Computed values

r2SCAN gives Ru2ZrGa in P4/mmm a Ru-site V<sub>zz</sub> of -6.83 ×10²¹ V/m², a (V<sub>xx</sub> − V<sub>yy</sub>)/V<sub>zz</sub> at the Ru site of 0.29, a Ru quadrupolar coupling constant C<sub>Q</sub> (absolute value) of 75.9 MHz, a maximum ruthenium nuclear quadrupole resonance (NQR) frequency of 22.4 MHz, a Zr-site V<sub>zz</sub> of 0.53 ×10²¹ V/m² and a (V<sub>xx</sub> − V<sub>yy</sub>)/V<sub>zz</sub> at the Zr site of 0.00. r2SCAN gives YMgPd2As2 in P63/mmc an Y-site V<sub>zz</sub> of 1.08 ×10²¹ V/m², a (V<sub>xx</sub> − V<sub>yy</sub>)/V<sub>zz</sub> at the Y site of 0.00, a Mg-site V<sub>zz</sub> of 0.75 ×10²¹ V/m², a (V<sub>xx</sub> − V<sub>yy</sub>)/V<sub>zz</sub> at the Mg site of 0.00, a Mg quadrupolar coupling constant C<sub>Q</sub> (absolute value) of 3.61 MHz and a maximum magnesium nuclear quadrupole resonance (NQR) frequency of 1.08 MHz. r2SCAN gives Ca3Zn2Ge2 in C2/m a Zn-site V<sub>zz</sub> of 10.8 ×10²¹ V/m², a (V<sub>xx</sub> − V<sub>yy</sub>)/V<sub>zz</sub> at the Zn site of 0.15, a Zn quadrupolar coupling constant C<sub>Q</sub> (absolute value) of 31.8 MHz, a maximum zinc nuclear quadrupole resonance (NQR) frequency of 9.51 MHz, a Ge-site V<sub>zz</sub> of 14.5 ×10²¹ V/m² and a (V<sub>xx</sub> − V<sub>yy</sub>)/V<sub>zz</sub> at the Ge site of 0.22. r2SCAN gives Ir<sub>4</sub>RuNi in Pmmm a Ni-site V<sub>zz</sub> of -2.92 ×10²¹ V/m², a (V<sub>xx</sub> − V<sub>yy</sub>)/V<sub>zz</sub> at the Ni site of 0.32, a Ni quadrupolar coupling constant C<sub>Q</sub> (absolute value) of 11.4 MHz, a maximum nickel nuclear quadrupole resonance (NQR) frequency of 5.81 MHz, a Ru-site V<sub>zz</sub> of 2.34 ×10²¹ V/m² and a (V<sub>xx</sub> − V<sub>yy</sub>)/V<sub>zz</sub> at the Ru site of 0.35. r2SCAN+rVV10 predicts that C<sub>8</sub>H<sub>14</sub>INO<sub>2</sub>Si in P2<sub>1</sub> has a N-site V<sub>zz</sub> of -5.33 ×10²¹ V/m², a (V<sub>xx</sub> − V<sub>yy</sub>)/V<sub>zz</sub> at the N site of 0.07, a N quadrupolar coupling constant C<sub>Q</sub> (absolute value) of 2.63 MHz, a maximum nitrogen nuclear quadrupole resonance (NQR) frequency of 2.02 MHz, a Si-site V<sub>zz</sub> of 11.6 ×10²¹ V/m² and a (V<sub>xx</sub> − V<sub>yy</sub>)/V<sub>zz</sub> at the Si site of 0.25. r2SCAN+rVV10 predicts that GaTlI<sub>4</sub> in P2<sub>1</sub>/c has a Tl-site V<sub>zz</sub> of -3.14 ×10²¹ V/m², a (V<sub>xx</sub> − V<sub>yy</sub>)/V<sub>zz</sub> at the Tl site of 0.74, a Ga-site V<sub>zz</sub> of -0.74 ×10²¹ V/m², a (V<sub>xx</sub> − V<sub>yy</sub>)/V<sub>zz</sub> at the Ga site of 0.75, a Ga quadrupolar coupling constant C<sub>Q</sub> (absolute value) of 3.05 MHz and a maximum gallium nuclear quadrupole resonance (NQR) frequency of 1.66 MHz. r2SCAN gives Os<sub>2</sub>LuSi<sub>2</sub> in I4/mmm a Lu-site V<sub>zz</sub> of -22.1 ×10²¹ V/m², a (V<sub>xx</sub> − V<sub>yy</sub>)/V<sub>zz</sub> at the Lu site of 0.00, a Lu quadrupolar coupling constant C<sub>Q</sub> (absolute value) of 1865 MHz, a maximum lutetium nuclear quadrupole resonance (NQR) frequency of 400 MHz, a Si-site V<sub>zz</sub> of 1.08 ×10²¹ V/m² and a (V<sub>xx</sub> − V<sub>yy</sub>)/V<sub>zz</sub> at the Si site of 0.00. r2SCAN gives orthorhombic perovskite silver niobate in Pbcm a Nb-site V<sub>zz</sub> of 3.56 ×10²¹ V/m², a (V<sub>xx</sub> − V<sub>yy</sub>)/V<sub>zz</sub> at the Nb site of 0.93, a Nb quadrupolar coupling constant C<sub>Q</sub> (absolute value) of 27.6 MHz and a maximum niobium nuclear quadrupole resonance (NQR) frequency of 4.25 MHz. r2SCAN gives Mg<sub>3</sub>Si<sub>2</sub> in C2/c a Si-site V<sub>zz</sub> of 2.50 ×10²¹ V/m² and a (V<sub>xx</sub> − V<sub>yy</sub>)/V<sub>zz</sub> at the Si site of 0.70. r2SCAN+rVV10 gives BiPdTi<sub>2</sub> in P-3m1 a Pd-site V<sub>zz</sub> of 6.09 ×10²¹ V/m², a (V<sub>xx</sub> − V<sub>yy</sub>)/V<sub>zz</sub> at the Pd site of 0.00, a Pd quadrupolar coupling constant C<sub>Q</sub> (absolute value) of 97.2 MHz, a maximum palladium nuclear quadrupole resonance (NQR) frequency of 29.1 MHz, a Bi-site V<sub>zz</sub> of -14.3 ×10²¹ V/m² and a (V<sub>xx</sub> − V<sub>yy</sub>)/V<sub>zz</sub> at the Bi site of 0.00. r2SCAN+rVV10 gives Bi<sub>2</sub>La<sub>6</sub>Sb<sub>3</sub>Te in C2/m a Bi-site V<sub>zz</sub> of 1.69 ×10²¹ V/m², a (V<sub>xx</sub> − V<sub>yy</sub>)/V<sub>zz</sub> at the Bi site of 0.23, a Bi quadrupolar coupling constant C<sub>Q</sub> (absolute value) of 17.2 MHz, a maximum bismuth nuclear quadrupole resonance (NQR) frequency of 2.86 MHz, a Te-site V<sub>zz</sub> of -1.49 ×10²¹ V/m² and a (V<sub>xx</sub> − V<sub>yy</sub>)/V<sub>zz</sub> at the Te site of 0.90. r2SCAN gives Mo<sub>2</sub>Ba<sub>2</sub>N<sub>5</sub> in C2/m a Ba-site V<sub>zz</sub> of -10.8 ×10²¹ V/m², a (V<sub>xx</sub> − V<sub>yy</sub>)/V<sub>zz</sub> at the Ba site of 0.67, a Ba quadrupolar coupling constant C<sub>Q</sub> (absolute value) of 61.7 MHz, a maximum barium nuclear quadrupole resonance (NQR) frequency of 33.0 MHz, a Mo-site V<sub>zz</sub> of 13.3 ×10²¹ V/m² and a (V<sub>xx</sub> − V<sub>yy</sub>)/V<sub>zz</sub> at the Mo site of 0.34.